Compound; Symmetry; System; Method; Result
hexagonal Y6MnGa2; P-62m, No. 189; -; r2SCAN meta-GGA; "electric field gradient Vzz at Mn 4.69 ×10²¹ V/m²; (Vxx − Vyy)/Vzz at the Mn site 0.00; magnitude of CQ(Mn) 37.4 MHz; Mn NQR frequency ν_NQR (highest line) 11.2 MHz; electric field gradient Vzz at Ga 9.98 ×10²¹ V/m²; (Vxx − Vyy)/Vzz at the Ga site 0.00"
Ti1.25Mn3.75Ge3; P6_3/mcm, No. 193; random-alloy phase; r2SCAN meta-GGA; "mean magnitude of ms(Mn) inside atomic spheres 3.35 μ_B; mean magnitude of ms(Ti) inside atomic spheres 0.37 μ_B; mean magnitude of ms(Ge) inside atomic spheres 0.11 μ_B"